First-principles data

r²SCAN, harmonic predicts that TaMgLu2O5N (P21) has a lowest optical phonon at Γ (negative if imaginary) by r2SCAN of 70 cm⁻¹, a highest phonon at Γ without the LO shift by r2SCAN of 865 cm⁻¹, a lowest phonon among the waves that double the cell (negative if imaginary) by r2SCAN of 52 cm⁻¹, a most imaginary phonon (negative, or 0 if there is none) by r2SCAN of 0 cm⁻¹, a top of the phonon spectrum by r2SCAN of 894 cm⁻¹ and a mean phonon frequency by r2SCAN of 351 cm⁻¹.